* RbTlHgCl₆ [P312]: r²SCAN+rVV10 EFG tensor eigenvalue Vzz for Cl -11.6 ×10²¹ V/m², EFG asymmetry (Cl) 0.78, size of the Cl NMR quadrupolar coupling CQ 23.0 MHz, highest Cl NQR frequency 12.6 MHz